Co₆Hf₂B (space group Fm3̄m) / DFT (r2SCAN) / largest atom-resolved magnetic moment 0.70 μB / magnetisation μ_0M 0.32 T / spin polarization ratio at the Fermi energy (absolute value) 88 % / energy of the lowest non-ferromagnetic order relative to the ferromagnetic state 53 meV per magnetic atom